Simulation summary

r2SCAN run on monoclinic Bi₃Ba₈AsSe₂ in C2, no. 5 finished: unit cell volume = 1114 Å³, number of atoms in the cell = 28
MS-PBEl run on cubic NbBaS₃ in Pm3̄m, no. 221 finished: unit cell volume (5 atoms) = 117.1 Å³, volume per atom = 23.42 Å³